First-principles data

BaPbTi2O6 (Amm2)
functional: GGA-PBEsol
volume of the conventional unit cell (Z = 2): 251.5 Å³

Mg4Cd2TeSe5 (P1)
functional: WC
volume of the conventional unit cell: 340.0 Å³
number of formula units Z: 1

Cr5Si3 (I4/mcm)
functional: GGA-PBEsol
volume of the conventional unit cell: 366.1 Å³
number of atoms in the cell: 32

Ag4CuNiSn2 (Pm)
functional: GGA-PBEsol
volume of the conventional unit cell: 131.9 Å³
number of atoms in the cell: 8

CaCu2Ga3 (P6/mmm)
functional: GGA-PBEsol
volume of the conventional unit cell: 97.90 Å³
number of formula units Z: 1

La24Ga7SbO48 (Cm)
functional: r2SCANh
volume of the conventional unit cell (160 atoms): 2547 Å³

TmBi2S4Br (P4/mmm)
functional: HSE
volume of the conventional unit cell: 212.0 Å³
number of atoms in the cell: 8

Hf2Nb2C3 (C2/m)
functional: r²SCAN
volume of the conventional unit cell: 188.0 Å³
number of formula units Z: 2

KF2 (I4/mmm)
functional: HSE
volume of the conventional unit cell (Z = 2): 103.4 Å³

Bi2RuAlO6 (R-3)
functional: r²SCAN
volume of the conventional unit cell (hexagonal axes): 350.2 Å³
number of atoms in the cell: 30

TaRuRhGe (I-4m2)
functional: PET-OMat-S (machine-learned potential)
volume of the conventional unit cell (8 atoms): 120.2 Å³

Zn4SSeTe2 (I-42m)
functional: LDA
volume of the conventional unit cell: 378.0 Å³
number of formula units Z: 2
volume per atom: 23.63 Å³